| Crystal | Symmetry | Method | Result |
|---|---|---|---|
| BaCuSi2O6 | I41/acd | r²SCAN | mean on site force constant (Ba) 82 N/m; mean on site force constant (Cu) 245 N/m; mean on site force constant (Si) 737 N/m; mean on site force constant (O) 318 N/m |
| hexagonal hafnium diboride | - | r²SCAN | mean on site force constant (Hf) 336 N/m; mean on site force constant (B) 265 N/m |